* triclinic PtPd3K4Rb2Cs2Te8 (#1): DFT-HSE06 average distance from Pd to its 4 nearest neighbors 2.658 Å
* orthorhombic ZnHg2TeS2 (#36): r2SCAN+rVV10 density ρ 6.98 g/cm³, signed distance to the hull of all other phases (positive above) 94 meV/atom, cohesion energy 2.32 eV/atom